Simulation summary

Within r²SCAN, the (100) facet of tetragonal calcium copper fluoride (CaCuF4) (I4/mcm) (terminated by 2 F, with CaCu beneath, from the bulk band edges) is found to have an E_vac − E_VBM of 8.0 eV.